First-principles data

Q: What does r2SCAN give for K2Lu3Zn6Ge4 (space group P3m1)?
A: The volume of the unit cell (15 atoms) is 333.9 Å³.

Task: estimate the r2SCAN result for Mg2P6Pd21 (space group No. 225).
Answer: volume of the unit cell (Z = 4) 1730 Å³

Q: What does r2SCAN give for Ni3PtTa8 (space group No. 72)?
A: The volume of the unit cell (48 atoms) is 767.7 Å³.

Task: estimate the r²SCANh result for CuNb3O8 (space group No. 14).
Answer: volume of the unit cell 554.9 Å³ and number of formula units Z 4

Task: estimate the PET-OMat-S+D3(BJ) (machine-learned potential) result for ordered Sb2Te0.75Se2.25 (space group No. 6).
Answer: volume of the unit cell (20 atoms) 556.1 Å³ and volume per atom 27.81 Å³

Q: What does PET-OMAD-S+D3(BJ) (machine-learned potential) give for ordered In0.5Al0.5N (space group No. 31)?
A: The volume of the unit cell is 100.1 Å³, the number of atoms in the cell is 8 and the volume per atom is 12.51 Å³.

Q: What does r2SCAN give for Ag2Si2Tb (space group No. 139)?
A: The volume of the unit cell is 183.6 Å³, the number of formula units Z is 2 and the volume per atom is 18.36 Å³.

Task: estimate the Stillinger-Weber (force field) result for Cd3Se2Te (space group I-4m2).
Answer: volume of the unit cell (Z = 2) 356.3 Å³